Simulation summary

VPt2SSe5 [Cm], sheet, 1 layer by rVV10 (remark: doubtful) => surface electron affinity 5.02 eV
orthorhombic MgTe₃Zn₂ (110) surface [C222₁], 5.9-Å-thick slab by HSE06 => surface electron affinity 3.31 eV
hexagonal BiCaCu (101̄0) surface [P6₃mc], 11.9-Å-thick slab by r2SCAN => surface electron affinity 3.66 eV
KRhSe2 [R-3m], (11-20) surface, 7.7 Å film by PBEsol => surface electron affinity 3.45 eV
M'-LuO₄Ta (101̄) surface, outermost layer O, subsurface LuTaO₂, from the bulk band edges by HSE06 => surface electron affinity 2.48 eV
thortveitite-type Ge₂O₇Sc₂ (110) surface, 5.1-Å-thick slab by r2SCAN+D3(BJ)-ATM => surface electron affinity 2.96 eV
hexagonal AsCuSr (112̄0) surface [P6₃/mmc], 6.3-Å-thick slab by WC => surface electron affinity 3.21 eV
hexagonal Ba₃Cr₂MoO₉ (101̄2) surface [P6₃/mmc], outermost layer a half layer of Ba, subsurface BaO₂, from the bulk band edges by HSE06 => surface electron affinity 1.66 eV